LaSm2Th4N7 in R-3m, (01-18) surface by r2SCAN meta-GGA => work function 2.27 eV
Pt5PdCu6 in P2/m, (001) surface, d_slab = 6.5 Å by r2SCAN+D3(BJ)-ATM => work function 5.34 eV
Hf2Mo2C3 in C2/m, (201) surface by r2SCAN meta-GGA => work function 3.89 eV
Nb9WO25 in C2, (100) surface, outermost layer half a layer of O, subsurface NbO by r2SCAN+U => work function 4.53 eV
Ba2Mg17 in R-3m, (10-11) surface, outermost layer BaMg2, subsurface 2 Mg by r2SCAN meta-GGA => work function 3.08 eV
Mo2BeB in Amm2, (100) surface by r2SCAN meta-GGA => work function 3.62 eV
BaRhRuO6 in P312, (10-10) surface, outermost layer Rh, subsurface 2 O by r2SCAN meta-GGA => work function 5.38 eV
Y5MgCu4 in P4/mmm, (101) surface, ending in half a plane of YMg over Y by r2SCAN meta-GGA => work function 3.33 eV
PdRhO2 in R-3m, (01-12) surface, ending in O over PdRh by r2SCAN meta-GGA => work function 4.74 eV
TiVB3 in Cmcm, (101) surface by r2SCAN meta-GGA => work function 4.42 eV
Zr3PtCu2Al3 in P-62m, (10-10) surface, d_slab = 5.7 Å by GGA-PBEsol => work function 3.42 eV
Ti3Te5 in P-1, (310) surface, outermost layer Ti3Te5, subsurface Ti3Te5 by r2SCAN+rVV10 => work function 4.90 eV
Y2Sc3Rh2 in C2/m, (010) surface, ending in Y2Sc3Rh2 over Y2Sc3Rh2 by r2SCAN meta-GGA => work function 3.08 eV
Mn3C2 in R-3c, (01-12) surface, outermost layer Mn, subsurface C by r2SCAN meta-GGA => work function 4.14 eV
Sr7In3O2 in Cmmm, (110) surface, ending in In over Sr by r2SCAN meta-GGA => work function 2.79 eV
LaNiCuGa in R3m, (11-20) surface, 6.3 Å film by r2SCAN+rVV10 => work function 3.56 eV